Simulation summary

- Sr8Cu3In4N5 (space group Immm): DFT (r2SCAN) L* value 72, CIELAB a* 1, b* value -1, C*$_{ab}$ 2
- hexagonal YZnSn (space group P6$_{3}$/mmc), free holes: HSE06 with spin–orbit coupling Seebeck coefficient (1e+18 cm⁻³ doping, 900 K) -26 μV K⁻¹, Seebeck coefficient (1e+19 cm⁻³ doping, 900 K) -26 μV K⁻¹, Seebeck coefficient (1e+20 cm⁻³ doping, 900 K) -25 μV K⁻¹, Seebeck coefficient (1e+21 cm⁻³ doping, 900 K) -9 μV K⁻¹
- hexagonal Ti$_{2}$ZnC (space group P6$_{3}$/mmc): DFT (r2SCAN) average on-site IFC (Ti) 232 N/m, average on-site IFC (Zn) 50 N/m, average on-site IFC (C) 261 N/m
- CuNiSb (space group F-43m): DFT (LDA) volume per atom 15.3 Å3/atom
- I4/mcm W5Si3(101) on R-3m Ba3P2O8(0001): r2SCAN+rVV10 (remark: this method failed a lab check: work of separation) work of separation (WoS) 0.769 J m-2
- orthorhombic gadolinium orthogallate (space group Pnma), T/K = 600: DFT (r2SCAN) median phonon MFP for thermal transport 23 nm, median group velocity v$_{g}$ of the heat carriers 2.9 km s⁻¹, median τ of heat-carrying phonons 6.4 ps
- Nb2PtSe2S4 (space group C2/m), at 600 K: r2SCAN+rVV10 frequency at which the normalised accumulated lattice thermal conductivity for 100 nm crystallites reaches 50% 79 cm-1, frequency at which the normalised accumulated lattice thermal conductivity for 100 nm crystallites reaches 90% 199 cm-1
- tetragonal CrPd$_{5}$P (space group P4/mmm): DFT (r2SCAN) K$_{0}$ 171 GPa
- rhombohedral SrPtAuIn (space group R3m): DFT (PBEsol) D(E) averaged from about 0.4 eV below to about 0.4 eV above E$_{F}$ 0.401 states/eV per atom
- monoclinic AgAu$_{7}$In$_{2}$Bi$_{2}$ (space group C2/m): DFT (r2SCAN) In 5p orbital occupancy per atom 2.0, barycentre of the filled part of the In 5p band referenced to the Fermi energy -3.44 eV, Bi 6s orbital occupancy per atom 1.9, barycentre of the filled part of the Bi 6s band referenced to the Fermi energy -10.93 eV, Bi 6p orbital occupancy per atom 3.2, barycentre of the filled part of the Bi 6p band referenced to the Fermi energy -3.16 eV
- SmCuO2 (space group R-3m), electrons: r2SCAN with spin–orbit coupling Seebeck coefficient (1e+18 cm⁻³ doping, 600 K) -638 μV K⁻¹, Seebeck coefficient (1e+19 cm⁻³ doping, 600 K) -441 μV K⁻¹, Seebeck coefficient (1e+20 cm⁻³ doping, 600 K) -248 μV K⁻¹, Seebeck coefficient (1e+21 cm⁻³ doping, 600 K) -93 μV K⁻¹
- WTa₂CN₂ (space group P1), O_N center (site 2 of 2), sublattice concentration 1/12: DFT (PBEsol) (remark: doubtful: it relaxed to a cell whose proportions differ from the given one's by over 8%) ΔE$_{sub}$ -0.63 eV
- MoRu3 (space group P-6m2), dilute Cu solute: DFT (r2SCAN) (remark: it replaces Mo) enthalpy of solution at saturation 0.01 eV, volume change -3.6 Å³ per solute atom
- monoclinic ordered TiS$_{0.5}$Te$_{1.5}$ (space group Pm), two-dimensional structure, 2 ML: r2SCAN+rVV10 cleavage energy E$_{cl}$ 0.34 J m-2
- hexagonal ordered Ba$_{0.5}$Sr$_{0.5}$NiO$_{3}$ (space group P$\bar{6}$m2): r2SCAN+U B 101 GPa
- tetragonal CaYPd$_{5}$Si$_{2}$ (space group P4/mmm): DFT (r2SCAN) absorption cross section per unit volume of a small sphere in water from 400 to 700 nm 23 μm²/μm³, absorption cross section per unit volume of a small sphere in water from 700 to 1350 nm 5.0 μm²/μm³
- CsSbCl6 (space group R-3): HISS computed lowest direct band-gap energy E$_{dir}$ 4.304 eV
- rhombohedral La$_{3}$Rh$_{2}$Ir$_{7}$ (space group R$\bar{3}$m): DFT (r2SCAN) ε′(633 nm) -6.2, ε″(633 nm) 35
- Rb4TlBr6 (space group P4/mnc): r2SCAN+rVV10 dip position in the reflection spectrum 500 nm, R at the reflectance dip 6 %
- low quartz (silica), sulfur substituting for oxygen neighboring aluminum substituting for silicon: DFT (r2SCAN) E(2+/1+) - E$_{VBM}$ 0.82 eV, E(1+/0) - E$_{VBM}$ 0.77 eV, E(0/1−) - E$_{VBM}$ 2.20 eV
- HgMo6S8 (space group R-3), (10-11) surface, ending in half a plane of Hg over S: DFT (r2SCAN) directionally averaged tensile surface stress -0.4 N/m
- (10$\bar{1}$1)-oriented MgZn2-type ErOs$_{2}$ surface, Os-terminated, with ErOs beneath: DFT (r2SCAN) work function 3.64 eV
- rhombohedral BiScTe$_{3}$ (space group R3m), bismuth antisite on the tellurium site, Wyckoff position 3a (0, 0, 0.39): hybrid DFT (HSE06) E(0/1−) - E$_{VBM}$ 0.00 eV, E$_{CBM}$ - E(0/1−) 1.29 eV
- (010)-oriented monoclinic Na$_{2}$CrO$_{4}$·4H$_{2}$O surface (space group P2$_{1}$/c), OH-terminated, with H beneath, from the bulk band edges: hybrid DFT (HSE06) surface electron affinity 3.36 eV
- (110)-oriented tetragonal Co$_{5}$Ga$_{4}$Ge surface (space group P4/mmm), 8.0 Å thin film: hybrid DFT (HSE06) (remark: doubtful: it includes the strain energy of another functional's geometry) surface energy 0.94 J m-2
- Yb3Si5 (space group P-62m): DFT (r2SCAN) Yb 5d PDOS at E$_{F}$ (states/eV/Yb atom) 0.39, Yb 4f PDOS at E$_{F}$ (states/eV/Yb atom) 1.44, Si 3p PDOS at E$_{F}$ (states/eV/Si atom) 0.23
- orthorhombic B$_{2}$SO$_{6}$ (space group Ibam): DFT (r2SCAN) mean phonon frequency ⟨ω⟩ for B atoms 781 cm-1, mean phonon frequency ⟨ω⟩ for S atoms 699 cm-1, mean phonon frequency ⟨ω⟩ for O atoms 580 cm-1
- L10 PtZn (space group P4/mmm): DFT (r2SCAN) Fermi-level density of states 0.29 per eV per atom
- MgZnCo4S8 (space group F-43m): DFT (r2SCAN) (remark: without LO-TO splitting) highest Γ-point phonon frequency 429 cm-1
- V2TaC2 (space group C2/c), on the lattice of Zr2TaC2: DFT (r2SCAN) v$_{L}$ (polycrystal) 3.821 km s⁻¹, polycrystalline transverse sound velocity 3.029 km s⁻¹, Debye temperature Θ$_{D}$ from the average sound velocity 390.6 K
- monoclinic Hf$_{3}$NiGe$_{3}$ (space group C2/m): DFT (r2SCAN) principal component of the electric field gradient at the nickel site 1.75 ×10²¹ V/m², Ni quadrupolar asymmetry parameter η$_{Q}$ 0.84, magnitude of the Ni quadrupole coupling constant 6.85 MHz, highest Ni NQR frequency 3.80 MHz
- monoclinic Na$_{3}$Ce$_{2}$TiS$_{6}$ (space group C2/m): hybrid DFT (HSE06) computed band gap 2.24 eV